With r²SCAN+U, we obtain for Na2SrCoO4 [I-4] a density of states effective mass for electrons of 12 mₑ, a NC (300 K) of 9.8e+20 per cm³, a spacing of the two lowest conduction bands in the spin channel of the CBM of 0.00 eV, a mh of 19 mₑ, a m*_DOS,h of 16 mₑ and a valence-band effective DOS at 300 K of 1.6e+21 per cm³.
Calculations on HfMoMn [Imma] with DFT-r2SCAN yield a shear elastic modulus of 73 GPa and an elastic modulus of 191 GPa.
With DFT-r2SCAN, we obtain for Ba3PtAu [Cmmm] an absorptive part of the interband relative permittivity at 3 eV of 4.9 and an absorptive part of the interband relative permittivity at 5 eV of 5.0.
With r²SCAN+rVV10, we obtain for Rb2SrCeTe4 [P2/m] a hull distance of 48 meV atom⁻¹, an atomization energy per atom of 3.80 eV atom⁻¹, a calculated density of 4.74 g/cc and a formation enthalpy with spin-orbit coupling of -1.554 eV atom⁻¹.
Calculations on ErMn12 [I-4m2] with DFT-r2SCAN yield a PDOS(EF) of erbium 5d orbitals per eV per atom of Er of 0.47 and a PDOS(EF) of manganese 3d orbitals per eV per atom of Mn of 0.26.
Calculations on Ag8VS6 [Pmn2_1] with DFT-r2SCAN yield a PDOS(EF) of silver 4d orbitals per eV per atom of Ag of 0.017, a PDOS(EF) of vanadium 3d orbitals per eV per atom of V of 0.95 and a PDOS(EF) of sulfur 3p orbitals per eV per atom of S of 0.075.
With DFT-r2SCAN, we obtain for FeCo2 [P4/mmm] a μ_Fe of 3.02 Bohr magnetons.
Calculations on SmCrTeO6 [P-31c] with r²SCAN+U (remark: 4f levels left out) yield a hull distance of 0.0 meV atom⁻¹, a calculated density of 6.17 g/cc, a total magnetization excluding 4f moments of 0.00 μB per formula unit and a formation enthalpy with spin-orbit coupling of -2.382 eV atom⁻¹.
Calculations on Nb4AlSiC2 [P-6m2] with DFT-PBEsol yield an intrinsic resistivity at 300 K of 15.2 μΩ·cm.
With DFT-r2SCAN, we obtain for V2Fe2Co2GaAl [P-4m2] an average volume per atom of 11.8 Å^3/atom.
Calculations on Sc3Ni2Au [P4/mmm] with DFT-r2SCAN yield a density of states at the Fermi level of 0.69 per eV per atom.
With DFT-HSE06, we obtain for the complex formed by a vacancy on the F sublattice and La substituting for Ca in cubic CaF2 (remark: the host may rearrange around La_Ca(-1)) an Eb (La_Ca (q = -1) + V_F (q = -1) -> (La_Ca-V_F) (q = -2), isolated defects minus complex) of 0.05 eV.